Simulation summary

We ran DFT (r2SCAN) on the (11-20) surface of SrMg2Pt [R3m] (11.5 Å film) and found that its surface energy per unit area is 0.74 J/m². We ran r²SCAN+rVV10 on Ba5InBr5 [C2/m] and found that its orbital-resolved DOS at E_F for Ba 5d (eV⁻¹ per Ba atom) is 0.34, its orbital-resolved DOS at E_F for In 5s (eV⁻¹ per In atom) is 0.004, its orbital-resolved DOS at E_F for In 5p (eV⁻¹ per In atom) is 0.44 and its orbital-resolved DOS at E_F for Br 4p (eV⁻¹ per Br atom) is 0.009. We ran DFT (r2SCAN) on MgHg2S3 [Imm2] and found that its powder SHG coefficient is 29.7 pm/V, its d_max for E(2ω) ∥ E(ω) is 40.8 pm/V and its nonlinear optical Miller delta δ_M is 0.176 pm/V. When hexagonal potassium hexafluorosilicate [P63mc] is calculated with DFT (r2SCAN), the max. phonon frequency is 802 1/cm, the frequency of the uppermost LO branch as q → 0 is 802 1/cm, the ⟨ω_ph⟩ is 318 1/cm, the Debye temperature Θ_D based on the mean phonon frequency ⟨ω⟩ is 611 K, the largest phonon band gap is 142 1/cm and the zero-point energy is 59.2 meV/atom. We ran BEEF-vdW on a substitutional lead impurity at the gallium site (Pb_Ga) in Nb3GaC2 [P63/mmc] (on 1 of 8 sublattice sites) (remark: doubtful: it includes the strain energy of another functional's geometry) and found that its substitution energy E_sub is 1.50 eV. We ran DFT (r2SCAN) on PbCuIrO5 [C2/c] and found that its atomic volume is 13.1 Å^3/atom. When Mn4GeSe8 [F-43m] is calculated with DFT (r2SCAN), the max. phonon frequency is 252 1/cm, the ⟨ω_ph⟩ is 142 1/cm, the Debye temperature Θ_D based on the mean phonon frequency ⟨ω⟩ is 273 K, the largest phonon band gap is 20 1/cm, the zero-point energy is 26.4 meV/atom and the specific heat at constant volume at 298 K is 0.335 kJ/(kg K). When a neutral missing carbon atom (v_C) (site 1 of 4) in ZrNb4CrC6 [P2/m] (24-atom supercell) is calculated with MVS (remark: not the ground state; doubtful: the result may owe much to the strain of another method's geometry), the total magnetization of the cell is 4.068 Bohr magnetons and the maximum local spin moment is 2.495 Bohr magnetons. When ordered GaSb0.5P0.5 [P-4m2] is calculated with r²SCAN + SOC (remark: The undoped crystal's own electrons and holes change the coefficient by 10 μV/K or more up to 10¹⁸ per cm³ at 600 K and up to 10¹⁹ at 900 K, and the second set's often at heavier doping and lower temperature too. Those values, of which some even have their sign reversed, hang on the gap, and on giving electrons and holes the same relaxation time. r2SCAN usually makes a gap too narrow. HSE06 gives these bands a gap of 0.68 eV), the conductivity-to-relaxation-time ratio (undoped, a direction, 300 K) is 0.00052 ×10¹⁸ per Ω m s, the conductivity-to-relaxation-time ratio (undoped, a direction, 600 K) is 0.064 ×10¹⁸ per Ω m s, the conductivity-to-relaxation-time ratio (undoped, a direction, 900 K) is 0.47 ×10¹⁸ per Ω m s, the σ_c/τ (undoped, 300 K) is 0.00036 ×10¹⁸ per Ω m s, the σ_c/τ (undoped, 600 K) is 0.048 ×10¹⁸ per Ω m s and the σ_c/τ (undoped, 900 K) is 0.35 ×10¹⁸ per Ω m s. When Sr2Pd3In [P63/mmc] is calculated with DFT (r2SCAN), the orbital-resolved DOS at E_F for Sr 4d (eV⁻¹ per Sr atom) is 0.44, the orbital-resolved DOS at E_F for Pd 4d (eV⁻¹ per Pd atom) is 0.19, the orbital-resolved DOS at E_F for In 5s (eV⁻¹ per In atom) is 0.057 and the orbital-resolved DOS at E_F for In 5p (eV⁻¹ per In atom) is 0.80. When Sr6Si2NCl [Fm-3m] is calculated with r²SCAN+rVV10, the energy above the convex hull is 153 meV/atom, the cohesive energy per atom is 3.58 eV atom⁻¹ and the ρ is 3.53 g/cm³. We ran DFT (r2SCAN) on CaCrOTe2 [C2/m] and found that its orbital-resolved DOS at E_F for Ca 3d (eV⁻¹ per Ca atom) is 0.039, its orbital-resolved DOS at E_F for Cr 3d (eV⁻¹ per Cr atom) is 0.46, its orbital-resolved DOS at E_F for O 2p (eV⁻¹ per O atom) is 0.16, its orbital-resolved DOS at E_F for Te 5s (eV⁻¹ per Te atom) is 0.008 and its orbital-resolved DOS at E_F for Te 5p (eV⁻¹ per Te atom) is 0.48. We ran DFT (r2SCAN) on Ca4ScSn3 [I4/mcm] and found that its orbital-resolved DOS at E_F for Ca 3d (eV⁻¹ per Ca atom) is 0.079, its orbital-resolved DOS at E_F for Sc 3d (eV⁻¹ per Sc atom) is 0.68, its orbital-resolved DOS at E_F for Sn 5s (eV⁻¹ per Sn atom) is 0.008 and its orbital-resolved DOS at E_F for Sn 5p (eV⁻¹ per Sn atom) is 0.062. When titanium phosphide [P-6m2] is calculated with hybrid DFT (HSE06), the lowest Γ-point phonon frequency excluding acoustic modes (imaginary reported as negative) is 320.5 1/cm. When La2MgRh4Ge3 [P-4m2] is calculated with DFT (r2SCAN), the elastic constant C11 is 163 GPa, the elastic constant C12 is 115 GPa, the elastic constant C13 is 108 GPa, the elastic constant C33 is 159 GPa, the elastic constant C44 is 44.5 GPa and the elastic constant C66 is 42.2 GPa. When a substitutional magnesium impurity at the thulium site (Mg_Tm) in LaTmO3 [Pnma] is calculated with r²SCAN with HSE06 band edges (remark: 4f levels left out), the trap level E_t − E_v (+1/0) is 0.72 eV, the trap depth E_c − E_t (+1/0) is 5.73 eV, the trap level E_t − E_v (0/-1) is 0.85 eV and the trap depth E_c − E_t (0/-1) is 5.60 eV.